## CoNi3Be4 (Im-3m)
r2SCAN results
cell volume V: 137.3 Å³
number of formula units Z: 2
volume per atom: 8.580 Å³

## MoFe2Pt3 (P4/mmm)
r2SCAN results
cell volume V: 85.89 Å³
number of formula units Z: 1

## YScSe2 (R3m)
r2SCAN results
cell volume V (hexagonal axes): 267.6 Å³
number of atoms in the cell: 12
volume per atom: 22.30 Å³

## calcium manganate (R-3c)
r2SCAN+U results
cell volume V (hexagonal axes, Z = 6): 309.3 Å³
volume per atom: 10.31 Å³

## CdZn3Se2Te2 (Cmm2)
PBE+D3 results
cell volume V: 428.4 Å³
number of atoms in the cell: 16
volume per atom: 26.77 Å³

## Y2CoPdC (P4/mmm)
PBEsol results
cell volume V: 85.81 Å³
number of formula units Z: 1
volume per atom: 17.16 Å³

## Ti3Co3Cu4 (P3m1)
EAM (force field) results
remark: doubtful: it relaxed to a cell whose proportions differ from the given one's by over 8%
cell volume V (Z = 1): 135.9 Å³

## Ta3AuC2 (P63/mmc)
PBEsol results
cell volume V: 160.8 Å³
number of formula units Z: 2

## InGa7N8 (Cm)
r2SCAN results
cell volume V (32 atoms): 379.5 Å³
volume per atom: 11.86 Å³

## chalcopyrite copper gallium selenide
revTPSS results
cell volume V (Z = 4): 349.6 Å³
volume per atom: 21.85 Å³

## Ir2Ru (Immm)
LDA results
cell volume V (6 atoms): 81.61 Å³

## NaCl-type lanthanum monotelluride
r2SCAN+D3 results
cell volume V (Z = 4): 269.2 Å³
volume per atom: 33.65 Å³

## Au8Zn2Tl (C2/m)
SOGGA11 results
cell volume V: 400.4 Å³
number of atoms in the cell: 22

## Ba2Mn2SbAs3 (Imm2)
r2SCAN results
cell volume V (16 atoms): 430.7 Å³

## AuInF4 (Cmmm)
r2SCAN+D3(BJ)-ATM results
cell volume V: 201.7 Å³
number of atoms in the cell: 12

## MgAgNiF6 (P-31c)
PBE+U results
cell volume V (Z = 2): 221.8 Å³

## MnP-type nickel germanide
PET-OMat-S (machine-learned potential) results
cell volume V (8 atoms): 109.1 Å³

## HfMoZrTiO8 (P2)
PBEsol results
cell volume V (12 atoms): 155.7 Å³

## Lu2BiThO4 (P4/mmm)
r2SCAN+rVV10 results
cell volume V (8 atoms): 138.6 Å³

## AsTe (Fm-3m)
AM05 results
cell volume V: 205.5 Å³
number of formula units Z: 4

## Nb3AsS6 (P21/m)
rev-vdW-DF2 results
cell volume V (Z = 2): 363.1 Å³
volume per atom: 18.16 Å³

## Pb3SSe2 (P-3m1)
rSCAN results
cell volume V: 170.6 Å³
number of formula units Z: 1

## BaSn2 (P-3m1)
PBEsol results
cell volume V: 103.0 Å³
number of formula units Z: 1
volume per atom: 34.34 Å³

## KNaCl2 (P4/mmm)
PBE results
cell volume V: 113.2 Å³
number of atoms in the cell: 4